First-principles data

a search for hops corrected in HSE06 (with a learned potential, which alone relaxed some or all structures) run on Mg16Se13S3 (space group P6_3/mmc), ion: Mg, by: vacancy, directions: 1 finished: V_Mg hopping barrier E_mig for the easiest percolating pathway at the HSE06 level = 0.16 eV